DFT results

* RbAsH₂ (Amm2): r2SCAN+rVV10 volume per atom 20.8 Å³ per atom
* Ba₂S₃ (I4₁md): r2SCAN+rVV10 volume per atom 28.5 Å³ per atom